First-principles data

We ran r2SCAN+rVV10 shifted to the HSE06 gap on C$_{20}$H$_{17}$ClN$_2$O$_4$ (space group P1) and found that its RI at 589 nm (vibration direction 52° from a) is 1.69, its n (λ = 589 nm, E at 32° to b) is 1.90 and its RI at 589 nm (vibration direction 40° from a) is 2.00.

We ran r2SCAN+rVV10 shifted to the HSE06 gap on C$_{18}$H$_{32}$CuN$_2$O$_8$P$_2$ (space group P-1) and found that its n (λ = 589 nm, E at 30° to b) is 1.55, its RI at 589 nm (vibration direction 30° from a) is 1.68 and its refractive index at 589 nm at 35° to the c axis is 1.76.

We ran r2SCAN+rVV10 shifted to the HSE06 gap on C$_{26}$H$_{20}$N$_2$O$_2$S$_4$ (space group P-1) and found that its n (λ = 589 nm, E at 27° to b) is 1.57, its RI at 589 nm (vibration direction 30° from a) is 2.41 and its refractive index at 589 nm at 24° to the c axis is 3.65.

When F1 La1 O4 Te1 (space group C2/m) is calculated with r2SCAN shifted to the HSE06 gap, the refractive index n$_b$ at 589 nm is 1.68, the RI at 589 nm (vibration direction 32° from a) is 1.74 and the refractive index at 589 nm at 48° to the c axis is 1.76.

When Cu2PuBr8 (space group C2/m) is calculated with r2SCAN+rVV10 shifted to the HSE06 gap, the refractive index at 589 nm at 28° to the c axis is 1.46, the refractive index n$_b$ at 589 nm is 1.93 and the RI at 589 nm (vibration direction 42° from a) is 5.01.

We ran r2SCAN+rVV10 shifted to the HSE06 gap on C$_4$H$_{10}$N$_4$S$_2$ (space group P2$_1$/c) and found that its refractive index at 589 nm at 41° to the c axis is 1.60, its refractive index n$_b$ at 589 nm is 1.86 and its RI at 589 nm (vibration direction 29° from a) is 1.92.

We ran r2SCAN+U shifted to the HSE06 gap on V4O5F7 (space group P1) and found that its refractive index at 589 nm at 31° to the c axis is 1.90, its RI at 589 nm (vibration direction 17° from a) is 1.93 and its n (λ = 589 nm, E at 29° to b) is 1.99.

We ran r2SCAN+rVV10 shifted to the HSE06 gap on Ba2 Be1 Np1 S5 (space group Cmc2$_1$) and found that its refractive index n along [100] at λ = 589 nm is 2.43, its refractive index n$_b$ at 589 nm is 2.46 and its refractive index n$_c$ at 589 nm is 2.31.